Calculated properties

Within DFT (r2SCAN), LaNOSr in R3m, rhombohedral (at 600 K) is found to have a lattice thermal conductivity within one 100 nm grain (a) of 2.6 W/(m K), a lattice thermal conductivity within one 100 nm grain (b) of 2.6 W/(m K) and a lattice thermal conductivity within one 100 nm grain (c) of 1.7 W/(m K).

AgO₈P₂Ru in C2/m, monoclinic (at 600 K) was studied in DFT (r2SCAN), where its lattice thermal conductivity within one 100 nm grain (a) equals 1.4 W/(m K), its lattice thermal conductivity within one 100 nm grain (b) equals 2.2 W/(m K) and its lattice thermal conductivity within one 100 nm grain (c) equals 1.0 W/(m K).

Within DFT (r2SCAN), InO(OH) in Pmn21 (at 300 K) is found to have a lattice thermal conductivity within one 100 nm grain (a) of 13 W/(m K), a lattice thermal conductivity within one 100 nm grain (b) of 7.0 W/(m K) and a lattice thermal conductivity within one 100 nm grain (c) of 8.9 W/(m K).

ClH₂O₂Tm in P2₁/m, monoclinic (at 300 K) was studied in r2SCAN+rVV10, where its lattice thermal conductivity within one 100 nm grain (a) equals 3.6 W/(m K), its lattice thermal conductivity within one 100 nm grain (b) equals 6.5 W/(m K) and its lattice thermal conductivity within one 100 nm grain (c) equals 1.9 W/(m K).

NaSr3Be3(BO3)3F4 in R3m (at 300 K) was studied in DFT (r2SCAN), where its lattice thermal conductivity within one 100 nm grain (a) equals 1.4 W/(m K), its lattice thermal conductivity within one 100 nm grain (b) equals 1.4 W/(m K) and its lattice thermal conductivity within one 100 nm grain (c) equals 1.3 W/(m K).

Within DFT (r2SCAN), GeO₆SrW in P312, trigonal (at 600 K) is found to have a lattice thermal conductivity within one 100 nm grain (a) of 2.2 W/(m K), a lattice thermal conductivity within one 100 nm grain (b) of 2.2 W/(m K) and a lattice thermal conductivity within one 100 nm grain (c) of 1.4 W/(m K).

Within r2SCAN+rVV10, the cobalt tantalum telluride CoTaTe₂ in P3m1, trigonal (at 300 K) is found to have a lattice thermal conductivity within one 100 nm grain (a) of 11 W/(m K), a lattice thermal conductivity within one 100 nm grain (b) of 11 W/(m K) and a lattice thermal conductivity within one 100 nm grain (c) of 0.73 W/(m K).

Within DFT (r2SCAN), CaAu2(SO4)4 in C2/m (at 600 K) is found to have a lattice thermal conductivity within one 100 nm grain (a) of 0.70 W/(m K), a lattice thermal conductivity within one 100 nm grain (b) of 2.2 W/(m K) and a lattice thermal conductivity within one 100 nm grain (c) of 0.80 W/(m K).

the gadolinium phosphide GdP₅ in P2₁/m, monoclinic (at 300 K) was studied in DFT (r2SCAN), where its lattice thermal conductivity within one 100 nm grain (a) equals 2.9 W/(m K), its lattice thermal conductivity within one 100 nm grain (b) equals 4.9 W/(m K) and its lattice thermal conductivity within one 100 nm grain (c) equals 3.8 W/(m K).